First-principles data

Calculations on Si–Sr–Al–Zr–O–N glass (12 at.% Si, 11.1 at.% Sr, 9.9 at.% Al, 9.9 at.% Zr, 32 at.% O and 25.1 at.% N) with r²SCAN+rVV10 (remark: a learned potential made the glass) yield a vibrational entropy at 300 K of 2.10 k_B per atom and a zero-point energy of 81.4 meV atom⁻¹.

Calculations on cubic Na-Rh compound Na2Rh (Fm-3m) (under an applied pressure of 3 GPa) with PBEsol+DMFT yield a Sommerfeld coefficient γ of 15.072 mJ/(mol K²).